Simulation summary

Task: estimate the r²SCAN result for KCr₅Te₆Se₂ (C2/m).
Answer: net magnetic moment per f.u. 15.00 μ_B

Q: What does r²SCAN give for ZnIn₂GeP₄ (I4̄2m)?
A: The magnetic moment is 0.00 μB/formula unit.